At the MACE-MPA-0 (machine-learned potential) level, cubic Mg2Sn shows a unit cell volume of 310.9 Å³ and a number of formula units Z of 4. According to r2SCAN, cubic Sc4GaS3 (space group Pm-3m) has a volume of the unit cell of 148.3 Å³, a number of atoms in the cell of 8 and a volume per atom of 18.54 Å³. According to r2SCAN, triclinic Nb5CuB3 (space group P-1) has a volume of the conventional unit cell of 933.8 Å³ and a number of formula units Z of 8. At the r2SCAN+U level, monoclinic ZnCo3MnFe6GeO16 (space group Cm) shows a unit cell volume of 605.4 Å³ and a number of formula units Z of 2. At the LDA level, cubic RhLi7 (space group Fm-3m) shows a unit-cell volume of 466.2 Å³ and a number of atoms in the cell of 32. According to PBEsol, orthorhombic Mg2Cu2SiGeO8 (space group Imm2) has a unit cell volume (28 atoms) of 274.2 Å³. According to r2SCAN+rVV10, orthorhombic V4SiAs4 (space group Pmmn) has a cell volume (Z = 2) of 263.0 Å³ and a volume per atom of 14.61 Å³. At the LDA level, trigonal BaAlSb2O8 (space group P-3m1) shows a unit-cell volume of 191.1 Å³ and a number of formula units Z of 1. According to bond-order (force field), trigonal Cd3SeTe2 (space group P3m1) has a cell volume V of 190.5 Å³ and a number of atoms in the cell of 6. At the AM05 level, FePt5 (space group Cmmm) shows a unit cell volume of 173.4 Å³, a number of atoms in the cell of 12 and a volume per atom of 14.45 Å³. At the PET-OMat-S (machine-learned potential) level, trigonal Hf5FeS6 (space group P-31m) (remark: not the ground state) shows a unit cell volume (12 atoms) of 199.6 Å³. At the r2SCAN level, tetragonal TaPt2Ag (space group I4/mmm) shows a cell volume of 127.1 Å³ and a number of atoms in the cell of 8. According to r2SCAN, rhombohedral CsKClI (space group R3m) has a unit cell volume (hexagonal axes) of 522.2 Å³ and a number of formula units Z of 3. At the PBE+D3(BJ) level, monoclinic TiSn3S7Se (space group Cm) shows a volume of the unit cell (Z = 2) of 530.9 Å³. At the PBEsol level, tetragonal CuAl2PSe2 (space group I-4m2) shows a volume of the unit cell of 251.9 Å³, a number of atoms in the cell of 12 and a volume per atom of 20.99 Å³. According to r2SCAN, triclinic Ag16MnAl7SiB7O32 (space group P1) has a cell volume V of 713.6 Å³, a number of formula units Z of 1 and a volume per atom of 11.15 Å³. At the SevenNet-0 (machine-learned potential) level, antifluorite Rb2Se (space group Fm-3m) shows a unit cell volume of 537.4 Å³ and a number of atoms in the cell of 12. At the r2SCAN+rVV10 level, CsMgBi (space group P63/mmc) shows a conventional cell volume of 254.2 Å³, a number of atoms in the cell of 6 and a volume per atom of 42.37 Å³. According to LDA, rhombohedral Cd2AuZn3 (space group R-3m) has a unit-cell volume (hexagonal axes, 18 atoms) of 289.0 Å³. According to PBEsol, cubic MoO2 (space group Fm-3m) has a unit cell volume (12 atoms) of 117.4 Å³. According to PBEsol, rhombohedral Ga2NAs (space group R3m) has a unit cell volume (hexagonal axes, 12 atoms) of 200.0 Å³. According to SevenNet-l3i5 (machine-learned potential), cubic Y2NiZn (space group Fm-3m) has a unit cell volume of 337.7 Å³ and a number of formula units Z of 4. At the r2SCAN level, hexagonal Rb4Sr(O2)3 (space group P-6) shows a unit-cell volume of 234.0 Å³ and a number of formula units Z of 1. At the r2SCAN level, hexagonal Y3Co2Sn4 (space group P-6) shows a conventional cell volume (Z = 1) of 193.7 Å³. According to r2SCAN, monoclinic Rb2Lu2Ti3O10 (space group P2_1/c) has a cell volume (Z = 2) of 443.0 Å³. At the r2SCAN level, tetragonal YSn4As5 (space group I4/m) shows a unit cell volume (Z = 2) of 485.2 Å³. At the r2SCAN level, orthorhombic Fe3ZrO8 (space group Immm) shows a volume of the unit cell (Z = 2) of 256.3 Å³ and a volume per atom of 10.68 Å³. At the WC level, Ba2HgO3 (space group R-3m) shows a cell volume V (hexagonal axes) of 398.8 Å³ and a number of formula units Z of 3. According to PBEsol, TaNb5V4 (space group Amm2) has a unit cell volume of 315.0 Å³ and a number of formula units Z of 2. At the r2SCAN+rVV10 level, Bi3Se4 (space group R-3m) shows a unit cell volume (hexagonal axes) of 612.1 Å³, a number of atoms in the cell of 21 and a volume per atom of 29.15 Å³. According to r2SCAN, orthorhombic CaDy2Ta2WN6 (space group C222_1) has a unit-cell volume (Z = 4) of 565.0 Å³. According to HSE12s+SOC, VPt (space group P4/mmm) has a unit cell volume of 27.47 Å³ and a number of formula units Z of 1.